{"formula": "Pb4C3Ge", "sg": "P-4m2", "xc": "DFT (r2SCAN)", "unit cell volume (8 atoms) [Å³]": 174.6}
{"formula": "metallic silver", "xc": "PET-OMat-S (machine-learned potential)", "volume of the conventional unit cell [Å³]": 71.45, "number of atoms in the cell": 4}
{"formula": "Ir4Be3Zn2", "sg": "I4/mmm", "xc": "DFT (r2SCAN)", "cell volume V (Z = 2) [Å³]": 212.2}
{"formula": "Ba2CoNiN2", "sg": "Pmmm", "xc": "hybrid DFT (HSE06)", "remark": "doubtful", "cell volume [Å³]": 115.5, "number of formula units Z": 1}
{"formula": "K6BaS4", "sg": "P42/nmc", "xc": "DFT (r2SCAN)", "unit cell volume (22 atoms) [Å³]": 800.8}
{"formula": "CuAu-I ordered In0.5Ga0.5As", "sg": "P-4m2", "xc": "r2SCAN+rVV10", "conventional cell volume (4 atoms) [Å³]": 100.9}
{"formula": "ZrFe3Ge2", "sg": "P63/mmc", "xc": "DFT (r2SCAN)", "cell volume V (Z = 2) [Å³]": 175.1, "volume per atom [Å³]": 14.59}
{"formula": "BaCr2O6", "sg": "Cmcm", "xc": "r2SCANh", "unit-cell volume [Å³]": 513.7, "number of formula units Z": 4, "volume per atom [Å³]": 14.27}